Calculations on PPt₂Sr (space group P6₂22, no. 180) with DFT (r2SCAN) yield a worst-axis ρ0λ of 28.9 ×10⁻¹⁶ Ω m².